DFT results

[PBE0] Li2GeO3 [Cmc21]: cell volume = 254.9 Å³, number of formula units Z = 4
[B3PW91] YLuPdZnO6 [No. 146]: cell volume (hexagonal axes, Z = 3) = 356.8 Å³